Computed values

orthorhombic CaIr₂Ga₅ in Immm, #71 | r2SCAN meta-GGA | EFG V_zz (Ca) 3.55 ×10²¹ V/m² | asymmetry parameter η of the Ca EFG tensor 0.36 | absolute value of eQV_zz/h at the calcium nucleus 3.51 MHz | highest NQR transition frequency for Ca 0.742 MHz
triclinic C₁₂H₁₆F₆N₂O₄V₂ in P-1, #2 | r²SCAN+rVV10 | EFG V_zz (N) 2.05 ×10²¹ V/m² | asymmetry parameter η of the N EFG tensor 0.39 | absolute value of eQV_zz/h at the nitrogen nucleus 1.02 MHz | highest NQR transition frequency for N 0.862 MHz | EFG V_zz (V) -3.14 ×10²¹ V/m² | asymmetry parameter η of the V EFG tensor 0.19
monoclinic Ge₂OF₄ in Cc, #9 | r²SCAN+rVV10 | EFG V_zz (O) 13.4 ×10²¹ V/m² | asymmetry parameter η of the O EFG tensor 0.32 | absolute value of eQV_zz/h at the oxygen nucleus 8.30 MHz | highest NQR transition frequency for O 2.44 MHz
rhombohedral Tl₃La₃ZrS₈ in R-3m, #166 | r²SCAN+rVV10 | EFG V_zz (Tl) -7.36 ×10²¹ V/m² | asymmetry parameter η of the Tl EFG tensor 0.23 | EFG V_zz (La) 8.40 ×10²¹ V/m² | asymmetry parameter η of the La EFG tensor 0.14 | absolute value of eQV_zz/h at the lanthanum nucleus 41.8 MHz | highest NQR transition frequency for La 8.95 MHz
monoclinic Pt₃As₂ in C2/c, #15 | r2SCAN meta-GGA | EFG V_zz (As) -5.92 ×10²¹ V/m² | asymmetry parameter η of the As EFG tensor 0.87 | absolute value of eQV_zz/h at the arsenic nucleus 44.5 MHz | highest NQR transition frequency for As 24.9 MHz
monoclinic Sc₂Pt₂Al in C2/c, #15 | r2SCAN meta-GGA | EFG V_zz (Sc) 2.15 ×10²¹ V/m² | asymmetry parameter η of the Sc EFG tensor 0.92 | absolute value of eQV_zz/h at the scandium nucleus 11.4 MHz | highest NQR transition frequency for Sc 2.23 MHz | EFG V_zz (Al) -2.26 ×10²¹ V/m² | asymmetry parameter η of the Al EFG tensor 0.36
monoclinic NbV₅C₃ in C2/m, #12 | r2SCAN meta-GGA | EFG V_zz (Nb) 15.3 ×10²¹ V/m² | asymmetry parameter η of the Nb EFG tensor 0.91 | absolute value of eQV_zz/h at the niobium nucleus 118 MHz | highest NQR transition frequency for Nb 18.4 MHz
orthorhombic Cs₂TlGeCl₅ in Cmc2₁, #36 | r²SCAN+rVV10 | EFG V_zz (Tl) 10.4 ×10²¹ V/m² | asymmetry parameter η of the Tl EFG tensor 0.20 | EFG V_zz (Ge) -8.23 ×10²¹ V/m² | asymmetry parameter η of the Ge EFG tensor 0.12 | absolute value of eQV_zz/h at the germanium nucleus 39.0 MHz | highest NQR transition frequency for Ge 6.49 MHz
monoclinic C₃H₁₁Br₃InNSi in P2₁/c, #14 | r²SCAN+rVV10 | EFG V_zz (N) 2.95 ×10²¹ V/m² | asymmetry parameter η of the N EFG tensor 0.66 | absolute value of eQV_zz/h at the nitrogen nucleus 1.46 MHz | highest NQR transition frequency for N 1.34 MHz | EFG V_zz (In) -2.27 ×10²¹ V/m² | asymmetry parameter η of the In EFG tensor 0.36
monoclinic VRhPt in C2/m, #12 | r2SCAN meta-GGA | EFG V_zz (V) -2.16 ×10²¹ V/m² | asymmetry parameter η of the V EFG tensor 0.66 | absolute value of eQV_zz/h at the vanadium nucleus 2.72 MHz | highest NQR transition frequency for V 0.556 MHz | EFG V_zz (Rh) 2.18 ×10²¹ V/m² | asymmetry parameter η of the Rh EFG tensor 0.45
Y4Te2SeS in P2/m | r²SCAN+rVV10 | EFG V_zz (Se) -2.13 ×10²¹ V/m² | asymmetry parameter η of the Se EFG tensor 0.55 | EFG V_zz (S) -0.61 ×10²¹ V/m² | asymmetry parameter η of the S EFG tensor 0.20 | absolute value of eQV_zz/h at the sulfur nucleus 1.02 MHz | highest NQR transition frequency for S 0.513 MHz
cubic Ba₂CdAmO₆ in Fm-3m, #225 | r2SCAN meta-GGA | EFG V_zz (Ba) 1.30 ×10²¹ V/m² | asymmetry parameter η of the Ba EFG tensor 0.00 | absolute value of eQV_zz/h at the barium nucleus 7.44 MHz | highest NQR transition frequency for Ba 3.72 MHz | EFG V_zz (Cd) -4.54 ×10²¹ V/m² | asymmetry parameter η of the Cd EFG tensor 0.00
monoclinic InZr₃Te₆ in P2₁/m, #11 | r²SCAN+rVV10 | EFG V_zz (In) -6.74 ×10²¹ V/m² | asymmetry parameter η of the In EFG tensor 0.31 | absolute value of eQV_zz/h at the indium nucleus 126 MHz | highest NQR transition frequency for In 20.8 MHz
C10H14N3NaO5S in P-1 | r²SCAN+rVV10 | EFG V_zz (S) 21.9 ×10²¹ V/m² | asymmetry parameter η of the S EFG tensor 0.48 | absolute value of eQV_zz/h at the sulfur nucleus 36.8 MHz | highest NQR transition frequency for S 19.1 MHz
KAg2AlF6 in R-3 | r2SCAN meta-GGA | EFG V_zz (K) 1.58 ×10²¹ V/m² | asymmetry parameter η of the K EFG tensor 0.00 | absolute value of eQV_zz/h at the potassium nucleus 2.30 MHz | highest NQR transition frequency for K 1.15 MHz | EFG V_zz (Ag) 6.23 ×10²¹ V/m² | asymmetry parameter η of the Ag EFG tensor 0.00
NiAs-type scandium monotelluride in P6₃/mmc, #194 | r²SCAN+rVV10 | EFG V_zz (Sc) -2.93 ×10²¹ V/m² | asymmetry parameter η of the Sc EFG tensor 0.00 | absolute value of eQV_zz/h at the scandium nucleus 15.6 MHz | highest NQR transition frequency for Sc 3.34 MHz | EFG V_zz (Te) 2.91 ×10²¹ V/m² | asymmetry parameter η of the Te EFG tensor 0.00
tetragonal V₃W in P4/mmm, #123 | r2SCAN meta-GGA | EFG V_zz (W) -3.84 ×10²¹ V/m² | asymmetry parameter η of the W EFG tensor 0.15
triclinic C₆H₁₈FeHgN₄S₅Sb₂ in P-1, #2 | r²SCAN+rVV10 | EFG V_zz (Fe) 20.0 ×10²¹ V/m² | asymmetry parameter η of the Fe EFG tensor 0.41
PdAuAl in P-1 | r2SCAN meta-GGA | EFG V_zz (Pd) -5.15 ×10²¹ V/m² | absolute value of eQV_zz/h at the palladium nucleus 82.2 MHz | highest NQR transition frequency for Pd 24.6 MHz | EFG V_zz (Al) -1.78 ×10²¹ V/m² | asymmetry parameter η of the Al EFG tensor 0.88
orthorhombic FrBaAs in Pnma, #62 | r²SCAN+rVV10 | EFG V_zz (As) 2.18 ×10²¹ V/m² | asymmetry parameter η of the As EFG tensor 0.21 | absolute value of eQV_zz/h at the arsenic nucleus 16.4 MHz | highest NQR transition frequency for As 8.24 MHz
orthorhombic Ni₃Bi₂ in Ibam, #72 | r2SCAN meta-GGA | EFG V_zz (Bi) 31.5 ×10²¹ V/m² | asymmetry parameter η of the Bi EFG tensor 0.45 | absolute value of eQV_zz/h at the bismuth nucleus 321 MHz | highest NQR transition frequency for Bi 52.6 MHz
L10 FeNi | r2SCAN meta-GGA | EFG V_zz (Fe) 3.05 ×10²¹ V/m² | asymmetry parameter η of the Fe EFG tensor 0.00 | EFG V_zz (Ni) -0.85 ×10²¹ V/m² | asymmetry parameter η of the Ni EFG tensor 0.00 | absolute value of eQV_zz/h at the nickel nucleus 3.32 MHz | highest NQR transition frequency for Ni 1.66 MHz
HoRhIn in P-62m | r2SCAN meta-GGA | EFG V_zz (In) -2.62 ×10²¹ V/m² | asymmetry parameter η of the In EFG tensor 0.26 | absolute value of eQV_zz/h at the indium nucleus 48.8 MHz | highest NQR transition frequency for In 8.09 MHz
hexagonal Rh₂SbTe in P-6m2, #187 | r2SCAN meta-GGA | EFG V_zz (Rh) -1.84 ×10²¹ V/m² | asymmetry parameter η of the Rh EFG tensor 0.00 | EFG V_zz (Sb) 11.0 ×10²¹ V/m² | asymmetry parameter η of the Sb EFG tensor 0.00 | absolute value of eQV_zz/h at the antimony nucleus 145 MHz | highest NQR transition frequency for Sb 43.4 MHz
monoclinic Pt₈Cu₂Al in C2/m, #12 | r2SCAN meta-GGA | EFG V_zz (Cu) -1.05 ×10²¹ V/m² | asymmetry parameter η of the Cu EFG tensor 0.97 | absolute value of eQV_zz/h at the copper nucleus 5.60 MHz | highest NQR transition frequency for Cu 3.21 MHz | EFG V_zz (Al) 0.71 ×10²¹ V/m² | asymmetry parameter η of the Al EFG tensor 0.24
monoclinic CdPuCl₆ in C2/m, #12 | r²SCAN+rVV10 | EFG V_zz (Cd) 4.99 ×10²¹ V/m² | asymmetry parameter η of the Cd EFG tensor 0.47
hexagonal CaCu₂Sn in P6₃/mmc, #194 | r2SCAN meta-GGA | EFG V_zz (Ca) -1.61 ×10²¹ V/m² | asymmetry parameter η of the Ca EFG tensor 0.00 | absolute value of eQV_zz/h at the calcium nucleus 1.59 MHz | highest NQR transition frequency for Ca 0.340 MHz | EFG V_zz (Cu) 3.99 ×10²¹ V/m² | asymmetry parameter η of the Cu EFG tensor 0.00
TiTaPd6 in P4/mmm | r2SCAN meta-GGA | EFG V_zz (Ti) -2.04 ×10²¹ V/m² | asymmetry parameter η of the Ti EFG tensor 0.00 | absolute value of eQV_zz/h at the titanium nucleus 12.2 MHz | highest NQR transition frequency for Ti 2.61 MHz | EFG V_zz (Ta) -2.28 ×10²¹ V/m² | asymmetry parameter η of the Ta EFG tensor 0.00
cubic perovskite caesium cadmium bromide in Pm-3m, #221 | r²SCAN+rVV10 | EFG V_zz (Cs) 0.00 ×10²¹ V/m² | EFG V_zz (Cd) 0.00 ×10²¹ V/m² | EFG V_zz (Br) 27.7 ×10²¹ V/m² | asymmetry parameter η of the Br EFG tensor 0.00 | absolute value of eQV_zz/h at the bromine nucleus 207 MHz | highest NQR transition frequency for Br 103 MHz
La2MgIn in Pmmm | r2SCAN meta-GGA | EFG V_zz (La) -9.84 ×10²¹ V/m² | asymmetry parameter η of the La EFG tensor 0.52 | absolute value of eQV_zz/h at the lanthanum nucleus 49.0 MHz | highest NQR transition frequency for La 10.2 MHz | EFG V_zz (Mg) 0.73 ×10²¹ V/m² | asymmetry parameter η of the Mg EFG tensor 0.10
tetragonal CaCo₄In₆ in I-42m, #121 | r2SCAN meta-GGA | EFG V_zz (Ca) 2.04 ×10²¹ V/m² | asymmetry parameter η of the Ca EFG tensor 0.29 | absolute value of eQV_zz/h at the calcium nucleus 2.02 MHz | highest NQR transition frequency for Ca 0.428 MHz | EFG V_zz (Co) -3.09 ×10²¹ V/m² | asymmetry parameter η of the Co EFG tensor 0.79
trigonal KCaMoF₆ in P-31c, #163 | r²SCAN+U | EFG V_zz (K) -0.186 ×10²¹ V/m² | asymmetry parameter η of the K EFG tensor 0.00 | absolute value of eQV_zz/h at the potassium nucleus 0.271 MHz | highest NQR transition frequency for K 0.135 MHz | EFG V_zz (Ca) 2.92 ×10²¹ V/m² | asymmetry parameter η of the Ca EFG tensor 0.00